When Pt₅In [P6̄2m, No. 189] is calculated with PET-OMAD-S (machine-learned potential), the volume of the conventional unit cell (6 atoms) is 94.16 Å³. When Hg₃Zn₂Te₅ [I4̄m2, No. 119] is calculated with r²SCAN+rVV10, the cell volume V is 639.0 Å³ and the number of atoms in the cell is 20. We ran r2SCAN on BaB₄O₇ (barium tetraborate) [Pmn2₁, No. 31] and found that its cell volume (24 atoms) is 212.9 Å³. We ran PBE on geversite (platinum diantimonide) and found that its volume of the conventional unit cell (Z = 4) is 280.6 Å³ and its volume per atom is 23.38 Å³. We ran r²SCAN+rVV10 on LiBC3 [Pmm2] and found that its conventional cell volume (Z = 2) is 87.50 Å³. We ran PBEsol on ZnWN₂ [P6₃/mmc, No. 194] and found that its unit cell volume (8 atoms) is 78.01 Å³. When FeO (iron monoxide) [Fm3̄m, No. 225] is calculated with LDA, the volume of the conventional unit cell is 72.84 Å³ and the number of atoms in the cell is 8. When Au₂Ag₃ [P2/m, No. 10] is calculated with PBEsol, the cell volume is 167.4 Å³ and the number of atoms in the cell is 10. We ran PBE on HfZrGe₂O₈ [I4̄m2, No. 119] and found that its unit cell volume is 288.3 Å³ and its number of formula units Z is 2. When Pt₃NiGeSi₃ [Pm, No. 6] is calculated with PBE, the cell volume V (Z = 1) is 120.2 Å³ and the volume per atom is 15.03 Å³. When WMoS₂Se₂ [P3m1, No. 156] is calculated with PBE+D3(BJ), the volume of the conventional unit cell is 222.1 Å³ and the number of formula units Z is 2. When LiTlF₄ [I4₁/a, No. 88] is calculated with r2SCAN, the cell volume V (Z = 4) is 282.2 Å³. When WMnFeGa [P4₂22, No. 93] is calculated with MACE-MPA-0 (machine-learned potential), the unit cell volume is 209.2 Å³ and the number of formula units Z is 4. When PtPo [R3̄m, No. 166] is calculated with r²SCAN+rVV10, the volume of the unit cell (hexagonal axes, 12 atoms) is 297.7 Å³ and the volume per atom is 24.81 Å³. We ran r²SCAN+rVV10 on AlGeSbO₆ [P4₂nm, No. 102] and found that its volume of the conventional unit cell (18 atoms) is 176.8 Å³. We ran PET-OMat-S (machine-learned potential) on In₃AlSb₄ [Fmm2, No. 42] and found that its unit cell volume is 1114 Å³, its number of atoms in the cell is 32 and its volume per atom is 34.82 Å³. We ran r2SCAN on GdMg2Sn [P4/mmm] and found that its unit-cell volume (4 atoms) is 97.16 Å³. When SrAg₂HfF₈ [Pmmm, No. 47] is calculated with r2SCAN, the unit cell volume (12 atoms) is 174.5 Å³ and the volume per atom is 14.54 Å³. We ran r2SCAN on L10 VRh and found that its unit cell volume (Z = 1) is 26.79 Å³. When CsYS₂ [R3̄m, No. 166] is calculated with r2SCAN, the cell volume (hexagonal axes, Z = 3) is 350.2 Å³ and the volume per atom is 29.18 Å³. When MgCdZn₂Se₃S [Cm, No. 8] is calculated with HSE06, the cell volume is 390.9 Å³ and the number of formula units Z is 2. When Ta2PtCu3 [R-3m] is calculated with r²SCAN+SOC, the volume of the conventional unit cell (hexagonal axes, Z = 3) is 254.3 Å³. When Y2PtP2S [P1] is calculated with r²SCAN+rVV10, the volume of the unit cell (36 atoms) is 789.1 Å³. We ran MACE-MPA-0 (machine-learned potential) on InAlO3 [C2/m] and found that its volume of the unit cell (20 atoms) is 243.7 Å³ and its volume per atom is 12.19 Å³. When Nb3P [I-42m] is calculated with PET-OMat-S (machine-learned potential), the unit cell volume (Z = 8) is 533.6 Å³. When BaMgSF2 [P4mm] is calculated with PBEsol, the unit cell volume is 91.82 Å³ and the number of formula units Z is 1. When In₂V₂O₇ [Fd3̄m, No. 227] is calculated with HSE06, the cell volume is 943.4 Å³ and the number of atoms in the cell is 88. When TaWSiC3 [P3m1] is calculated with r2SCAN, the volume of the conventional unit cell (Z = 1) is 74.30 Å³ and the volume per atom is 12.38 Å³. When NaCl-type rubidium bromide is calculated with rVV10, the unit cell volume is 323.0 Å³ and the number of formula units Z is 4. We ran r²SCAN+rVV10 on CaICl (calcium chloride iodide) [P3̄m1, No. 164] and found that its cell volume (Z = 2) is 200.8 Å³. We ran r2SCAN on BaAgGa₆ [P4/mmm, No. 123] and found that its unit cell volume (8 atoms) is 168.4 Å³. When TaAgCu₂ [P4/mmm, No. 123] is calculated with PET-OMat-S (machine-learned potential), the cell volume (Z = 1) is 60.11 Å³.